At the LDA level, rock-salt strontium oxide [No. 225] (uniaxial strain ∥ [110]: -0.5%) shows an elastic strain energy of 0.234 meV atom⁻¹ and a σ (uniaxial, tension positive) of -0.768 GPa.
At the MEAM (force field) level, wurtzite AlN [P63mc] (+1.5% shear strain between [1-100] and [11-20]) shows an elastic strain energy of 0.458 meV atom⁻¹ and a stress in shear of 0.939 GPa.
At the WC level, SnZrPb2O6 [No. 25] ((001) biaxial strain, ε∥ = +2%, ε⊥ = 0) shows an elastic strain energy of 11.62 meV atom⁻¹ and a mean in-plane stress (negative in compression) of 6.191 GPa.
At the SevenNet-0+D3(BJ) (machine-learned potential) level, RbPbCl3 (rubidium lead trichloride) [No. 148] (+1.6% equibiaxial strain in (11-20)) shows an elastic strain energy of 0.404 meV atom⁻¹ and a mean in-plane stress (negative in compression) of 0.141 GPa.
According to r2SCAN, Ag3CuBa2O4 [No. 12] (-1.2% equibiaxial strain in (001)) has an elastic strain energy of 1.804 meV atom⁻¹ and a mean in-plane stress (negative in compression) of -1.174 GPa.
According to PBEsol, Cs3KLi2P2 [Pm] (+1.12% shear strain between [001] and [010]) has an elastic strain energy of 0.108 meV atom⁻¹ and a stress in shear of 0.096 GPa.
At the MS0 level, zinc-blende HgSe [F-43m] (+1.2% shear strain between [110] and [001]) shows an elastic strain energy of 0.304 meV atom⁻¹ and a stress in shear of 0.278 GPa.
At the PET-OMat-S (machine-learned potential) level, LaScAl2O6 [P-3m1] (+1% uniaxial strain along [11-20]) shows an elastic strain energy of 0.438 meV atom⁻¹ and a σ (uniaxial, tension positive) of 1.162 GPa.
At the GFN1-xTB (tight binding) level, Al3In2As3P2 [No. 160] (-1% equibiaxial strain in (0001)) shows an elastic strain energy of 1.776 meV atom⁻¹ and a mean in-plane stress (negative in compression) of -1.226 GPa.
At the rev-vdW-DF2 level, Ti2I5Br [Amm2] (+3% biaxial strain in the (001) plane) shows an elastic strain energy of 5.791 meV atom⁻¹ and a mean in-plane stress (negative in compression) of 1.026 GPa.
At the MACE-MPA-0 (machine-learned potential) level, Al2Ga4AsSb5 [No. 5] (-0.5% equibiaxial strain in (001)) shows an elastic strain energy of 0.390 meV atom⁻¹ and a mean in-plane stress (negative in compression) of -0.437 GPa.
At the PBEsol level, Ca4GeTe2S3 [No. 5] (uniaxial strain ∥ [100]: -2.4%) shows an elastic strain energy of 3.889 meV atom⁻¹ and a σ (uniaxial, tension positive) of -2.045 GPa.